formula  space group  method  result
CaCu2Al  P63/mmc  r2SCAN  first-neighbor distance r(Cu–Al) 2.46 angstrom; first-neighbor distance r(Ca–Cu) 2.87 angstrom
IrCuAl2  Cmme  r2SCAN  NN Al–Al separation 2.54 angstrom; first-neighbor distance r(Cu–Al) 2.54 angstrom; NN Cu–Cu separation 2.54 angstrom; first-neighbor distance r(Ir–Al) 2.56 angstrom
MgHf2Ga2  P4/mbm, no. 127  r2SCAN  NN Ga–Ga separation 2.46 angstrom; first-neighbor distance r(Hf–Ga) 2.74 angstrom; first-neighbor distance r(Mg–Ga) 2.76 angstrom
LaMgZn4  P6/mmm, no. 191  r2SCAN  NN Zn–Zn separation 2.51 angstrom; first-neighbor distance r(Mg–Zn) 2.90 angstrom; first-neighbor distance r(La–Zn) 3.32 angstrom
RhSBr  C2/m, no. 12  r2SCAN+rVV10  first-neighbor distance r(Rh–S) 2.30 angstrom; first-neighbor distance r(Rh–Br) 2.61 angstrom
Na3USn2S6  C2/m, no. 12  r2SCAN  first-neighbor distance r(U–S) 2.64 angstrom; first-neighbor distance r(Sn–S) 2.85 angstrom; first-neighbor distance r(Na–S) 2.87 angstrom
Mg2PtCu  P4/mmm, no. 123  r2SCAN  first-neighbor distance r(Mg–Cu) 2.71 angstrom; first-neighbor distance r(Mg–Pt) 2.71 angstrom
SnTaSe4  C2/m, no. 12  r2SCAN+rVV10  first-neighbor distance r(Ta–Se) 2.58 angstrom; first-neighbor distance r(Sn–Se) 2.73 angstrom
NaLuTe2  P-3m1  r2SCAN+rVV10  first-neighbor distance r(Lu–Te) 3.03 angstrom; first-neighbor distance r(Na–Te) 3.22 angstrom
Ba3Bi2O  Cmcm, no. 63  r2SCAN+rVV10  first-neighbor distance r(Ba–O) 2.45 angstrom; first-neighbor distance r(Ba–Bi) 3.67 angstrom
InGa4Al  C2/m  r2SCAN  NN Ga–Ga separation 2.59 angstrom; first-neighbor distance r(Ga–Al) 2.70 angstrom; first-neighbor distance r(In–Ga) 2.96 angstrom
Ag2BiCuF8  P-1  r2SCAN  first-neighbor distance r(Cu–F) 1.87 angstrom; first-neighbor distance r(Ag–F) 2.22 angstrom; first-neighbor distance r(Bi–F) 2.30 angstrom
Rb5O2Cl2  C2/m, no. 12  r2SCAN+rVV10  first-neighbor distance r(Rb–O) 2.69 angstrom; first-neighbor distance r(Rb–Cl) 3.20 angstrom
Rb3La2ErSe6  C2/m, no. 12  r2SCAN+rVV10  first-neighbor distance r(Er–Se) 2.88 angstrom; first-neighbor distance r(La–Se) 3.02 angstrom; first-neighbor distance r(Rb–Se) 3.40 angstrom
BiB3S6  P1  r2SCAN  first-neighbor distance r(B–S) 1.87 angstrom; first-neighbor distance r(Bi–S) 2.56 angstrom
Ti6Rh2N  P21/c, no. 14  r2SCAN  first-neighbor distance r(Ti–N) 2.04 angstrom; first-neighbor distance r(Ti–Rh) 2.43 angstrom
TaNiVS4  Imma  r2SCAN  first-neighbor distance r(Ni–S) 2.17 angstrom; first-neighbor distance r(Ta–S) 2.44 angstrom; first-neighbor distance r(V–S) 2.44 angstrom
Rh7Ir  Fm-3m, no. 225  r2SCAN  first-neighbor distance r(Rh–Ir) 2.69 angstrom; NN Rh–Rh separation 2.69 angstrom
Sr2Ni9Ga  Cmmm  r2SCAN  NN Ni–Ni separation 2.42 angstrom; first-neighbor distance r(Ni–Ga) 2.47 angstrom; first-neighbor distance r(Sr–Ni) 2.89 angstrom
HfCr6P4  P-6m2  r2SCAN  first-neighbor distance r(Cr–P) 2.31 angstrom; first-neighbor distance r(Hf–P) 2.76 angstrom
K2MgMo2O8·2H2O  P-1  r2SCAN  first-neighbor distance r(O–H) 0.98 angstrom; first-neighbor distance r(Mo–O) 1.74 angstrom; first-neighbor distance r(Mg–O) 2.09 angstrom; first-neighbor distance r(K–O) 2.67 angstrom
EuPd2Ge  Pnma, no. 62  r2SCAN  first-neighbor distance r(Pd–Ge) 2.55 angstrom; first-neighbor distance r(Eu–Pd) 3.03 angstrom
RbUSe2F  P21/m  r2SCAN+rVV10  first-neighbor distance r(U–F) 2.10 angstrom; first-neighbor distance r(Rb–F) 2.75 angstrom; first-neighbor distance r(U–Se) 2.80 angstrom
cesium hexafluorobromate (CsBrF6)  R-3, no. 148  r2SCAN  first-neighbor distance r(Br–F) 1.88 angstrom; first-neighbor distance r(Cs–F) 3.13 angstrom
LaNi5Ge3  Cmcm, no. 63  r2SCAN  first-neighbor distance r(Ni–Ge) 2.27 angstrom; first-neighbor distance r(La–Ge) 3.16 angstrom
Sr2SF2  P-3m1  r2SCAN  first-neighbor distance r(Sr–F) 2.49 angstrom; first-neighbor distance r(Sr–S) 2.99 angstrom
Ba2ScMg3Sn4  P-4m2, no. 115  r2SCAN  first-neighbor distance r(Mg–Sn) 2.87 angstrom; first-neighbor distance r(Sc–Sn) 2.96 angstrom; first-neighbor distance r(Ba–Sn) 3.75 angstrom
BaAsO2Cl  Cmcm, no. 63  r2SCAN  first-neighbor distance r(As–O) 1.93 angstrom; first-neighbor distance r(Ba–O) 2.74 angstrom; first-neighbor distance r(Ba–Cl) 3.10 angstrom
Mo2Pt  C2/m  r2SCAN  NN Mo–Mo separation 2.67 angstrom; NN Pt–Pt separation 2.67 angstrom
Cs2Li2PuS4  C2/m  r2SCAN+rVV10  first-neighbor distance r(Li–S) 2.41 angstrom; first-neighbor distance r(Pu–S) 2.69 angstrom; first-neighbor distance r(Cs–S) 3.52 angstrom
ZrTi2Ta  P4/mmm, no. 123  r2SCAN  first-neighbor distance r(Ti–Ta) 2.82 angstrom; first-neighbor distance r(Zr–Ti) 3.03 angstrom
KCeCuTe4  P4/nmm, no. 129  r2SCAN+rVV10  first-neighbor distance r(Cu–Te) 2.66 angstrom; NN Te–Te separation 3.13 angstrom; first-neighbor distance r(Ce–Te) 3.25 angstrom; first-neighbor distance r(K–Te) 3.48 angstrom